Calculated properties

Formula, Space group, System, Theory, Result, experimental value
KPa(PO4)2, P-3, -, DFT (r2SCAN), avg. Bader charge (K) 0.92 e; avg. Bader charge (Pa) 3.15 e; avg. Bader charge (P) 3.86 e; avg. Bader charge (O) -1.47 e, -
B-tantalum(V) oxide, C2/c, "(100) surface plane, terminated by O over Ta, from the bulk band edges", hybrid DFT (HSE06), E_vac − E_CBM 4.2 eV, Ta2O5 (phase not stated): surface electron affinity = 3.3 eV
Zn2GeSiN4, I-42m, at 600 K, DFT (r2SCAN), intragrain lattice thermal conductivity along a for a grain size of 100 nm 13 W/(m·K); intragrain lattice thermal conductivity along b for a grain size of 100 nm 13 W/(m·K); lattice thermal conductivity κL of an individual 100 nm crystallite along the c axis 9.4 W/(m·K), -
SnAs3, R-3m, -, DFT (r2SCAN), ΔEf 0.0 eV/atom, -
EuGa, C2/m, -, DFT (r2SCAN), maximum sphere-projected spin moment 6.87 Bohr magnetons, -
TlLaGeS4, P21/m, -, r2SCAN+rVV10, volume 26 Å³/atom, -
BeTaBO5, P21/c, -, hybrid DFT (HSE06), calculated energy gap 5.0 eV, -
Ni4Pt5, P1, -, DFT (r2SCAN), elastic modulus c24 8.1 GPa; elastic modulus c25 5.0 GPa; elastic modulus c26 1.1 GPa; elastic modulus c34 -5.7 GPa; elastic modulus c35 -23.9 GPa; elastic modulus c36 -23.1 GPa, -